First-principles data

[r2SCAN] Cr4GeSe8 in F-43m, evaluated at temperature T = 300 K: median free path (heat carriers) = 130 nm, median speed (heat carriers) = 2.1 km/s, median lifetime (heat carriers) = 50 ps
[r²SCAN+U] Ni2O6SbSc in R3, evaluated at temperature T = 300 K: median free path (heat carriers) = 93 nm, median speed (heat carriers) = 3.7 km/s, median lifetime (heat carriers) = 20 ps
[r2SCAN] As2CuGa3Se2 in P-4m2, evaluated at temperature T = 600 K: median free path (heat carriers) = 67 nm, median speed (heat carriers) = 2.3 km/s, median lifetime (heat carriers) = 26 ps
[r2SCAN] GaNbO6Sr2 in C2/m, evaluated at temperature T = 300 K: median free path (heat carriers) = 3.6 nm, median speed (heat carriers) = 3.1 km/s, median lifetime (heat carriers) = 1.4 ps